Computed values

La2Rh2Sn3Ge (No. 38) by r2SCAN → conventional cell volume 380.3 Å³, number of atoms in the cell 16
ScAg3C (No. 221) by PET-OMat-S (machine-learned potential) → conventional cell volume 83.34 Å³, number of formula units Z 1
Li2CdZnSb2 (No. 115) by r2SCAN+rVV10 → conventional cell volume (6 atoms) 132.0 Å³
Ir3RuO8 (No. 148) by r2SCAN → conventional cell volume (hexagonal axes, 36 atoms) 350.2 Å³, volume per atom 9.728 Å³